Formula  Symmetry  Functional  Remark  Result
C12H12Cl4N10Zn  P-1, #2  r²SCAN+rVV10  -  unit cell volume 931.3 Å³; number of formula units Z 2
RhMn2Ti  P4/mmm, #123  r2SCAN  -  unit cell volume 114.9 Å³; number of atoms in the cell 8; volume per atom 14.36 Å³
ScCoGa  Pnma  PBEsol  -  volume of the unit cell 181.8 Å³; number of atoms in the cell 12
AlCuZr  P-6m2, #187  SevenNet-0 (machine-learned potential)  doubtful  cell volume 102.1 Å³; number of formula units Z 2
RbNa2Ag3P2  C2/m  HSE06  -  cell volume V 388.8 Å³; number of formula units Z 2
AlGaP2  P6_3mc, #186  r²SCAN+D3(BJ)  -  conventional cell volume 155.3 Å³; number of atoms in the cell 8
ZnInLaTe2Se  Pm, #6  MACE-MPA-0 (machine-learned potential)  -  unit cell volume 417.4 Å³; number of atoms in the cell 12; volume per atom 34.79 Å³
RuNiAl3  P3m1, #156  PET-OMat-S (machine-learned potential)  -  volume of the unit cell 74.12 Å³; number of formula units Z 1
NiTiB  P-3m1, #164  PBEsol  -  unit cell volume 64.92 Å³; number of formula units Z 2
C14 Zn2Ti  -  PET-OMat-S (machine-learned potential)  -  cell volume V 182.4 Å³; number of formula units Z 4
Hg6S2SeTe3  P3m1, #156  r2SCAN  doubtful  unit cell volume 377.0 Å³; number of atoms in the cell 12
CdSe  Fm-3m, #225  PET-OMat-S (machine-learned potential)  -  cell volume V (8 atoms) 189.9 Å³